Calculated properties

compound, space group, theory, result
GeRhSr2, "R3m, #160", r²SCAN+rVV10, "geometric thickness of one layer (without vdW radii) 3.85 angstrom; layer strain upon isolation from the bulk 2.0 %; interlayer d-spacing of the bulk 8.20 angstrom; d_min (interlayer, atom to atom) 4.75 angstrom"
BaGeRu, "P4/nmm, #129", r²SCAN+rVV10, "geometric thickness of one layer (without vdW radii) 4.96 angstrom; layer strain upon isolation from the bulk -0.9 %; interlayer d-spacing of the bulk 7.76 angstrom; d_min (interlayer, atom to atom) 4.22 angstrom"
Al2GaTe3, "C2/m, #12", r²SCAN+rVV10, "geometric thickness of one layer (without vdW radii) 5.65 angstrom; interlayer d-spacing of the bulk 7.83 angstrom; d_min (interlayer, atom to atom) 4.08 angstrom"